Computed values

Crystal, Space group, Method, Result
KScC2O6, "R-3, No. 148", r²SCAN, volume of the conventional unit cell (hexagonal axes) 384.4 Å³; number of atoms in the cell 30
BaTe3, "P-421m, No. 113", LDA, unit cell volume 257.1 Å³; number of atoms in the cell 8
PbSe, Cmcm, LDA, unit cell volume 212.4 Å³; number of atoms in the cell 8
Y5Sb3, "P63/mcm, No. 193", GGA-PBEsol, cell volume 425.0 Å³; number of atoms in the cell 16; volume per atom 26.56 Å³
Cd2Ge2PAs3, "C2, No. 5", GGA-PBEsol, unit-cell volume (16 atoms) 387.9 Å³; volume per atom 24.25 Å³
LuHBr, "P4/nmm, No. 129", r2SCAN+rVV10, volume of the conventional unit cell 106.3 Å³; number of atoms in the cell 6
HoIn3, Pm-3m, SevenNet-0 (machine-learned potential), cell volume V (Z = 1) 99.89 Å³
TaAu3, "Fm-3m, No. 225", EAM (force field), unit cell volume (Z = 4) 287.9 Å³
W3Nb3Pt2, "Pmm2, No. 25", r²SCAN, unit cell volume (8 atoms) 131.4 Å³; volume per atom 16.43 Å³
NaCa2CeO4, "I4/mmm, No. 139", r2SCAN+U, unit-cell volume 230.9 Å³; number of formula units Z 2
Cs3WO3N, "P212121, No. 19", r²SCAN, unit-cell volume 795.8 Å³; number of formula units Z 4
FeTiSnO6, "P21/c, No. 14", r2SCAN+U+rVV10, volume of the conventional unit cell 829.4 Å³; number of atoms in the cell 72; volume per atom 11.52 Å³
HfV3O9, "Cc, No. 9", r2SCAN+U, cell volume V (Z = 4) 710.3 Å³; volume per atom 13.66 Å³
CrMnRuGe, "F-43m, No. 216", r²SCAN, unit cell volume 215.8 Å³; number of formula units Z 4
Nb5Mo4Ru, "P4/mmm, No. 123", r²SCAN, conventional cell volume 165.3 Å³; number of formula units Z 1; volume per atom 16.53 Å³
La4PtIn3, Pmm2, r²SCAN, cell volume V 247.5 Å³; number of formula units Z 1
Rb3Na2I5, "Immm, No. 71", mBEEF, volume of the conventional unit cell 860.7 Å³; number of formula units Z 2
MnFe2Pd3Ni3, R32, HSE, unit-cell volume (hexagonal axes) 368.3 Å³; number of formula units Z 3; volume per atom 13.64 Å³
BaMgAsH, "P4/nmm, No. 129", r²SCAN, unit cell volume 185.7 Å³; number of formula units Z 2; volume per atom 23.21 Å³
Ti4FeAl5, P4/mmm, r²SCAN, conventional cell volume (Z = 1) 151.5 Å³
BaPb2F6, "P4mm, No. 99", r²SCAN, conventional cell volume 320.0 Å³; number of formula units Z 2
Li2VNbS6, R-3, GGA-PBE, "unit cell volume (hexagonal axes, 30 atoms) 544.1 Å³"
Ag8In2SnPbSb4, "Cmmm, No. 65", HSE, unit cell volume (32 atoms) 753.6 Å³; volume per atom 23.55 Å³
CoGa10, P4/mmm, r²SCAN, unit cell volume 185.0 Å³; number of atoms in the cell 11; volume per atom 16.82 Å³